Calculated properties

DFT (PBEsol) predicts that Pb4CdSTe4 (space group R-3m) has a Debye temperature ΘD from the average sound velocity of 171.8 K.
r2SCAN meta-GGA predicts that Pd2AgSn (space group P4/mmm) (remark: doubtful: it relaxed to a cell whose proportions differ from the given one's by over 8%) has a Debye temperature ΘD from the average sound velocity of 203.8 K.
r2SCAN meta-GGA predicts that CrCo2B4 (space group Immm) has a Debye temperature ΘD from the average sound velocity of 902.1 K.
MACE-MPA-0 (machine-learned potential) predicts that Mo2RuNi (space group Pmmm) has a Debye temperature ΘD from the average sound velocity of 411.5 K.
DFT (PBEsol) gives MoPd3 (space group I4/mmm) a Debye temperature ΘD from the average sound velocity of 405.2 K.
PET-OMat-S (machine-learned potential) gives LiAgHgBr4 (space group I-4) a Debye temperature ΘD from the average sound velocity of 100.0 K.
r2SCAN meta-GGA predicts that Al2SnTe (space group I-42d) (lattice parameters set to Al2SnSe values) has a Debye temperature ΘD from the average sound velocity of 269.4 K.
r2SCAN meta-GGA predicts that IrSb (space group P63/mmc) has a Debye temperature ΘD from the average sound velocity of 281.5 K.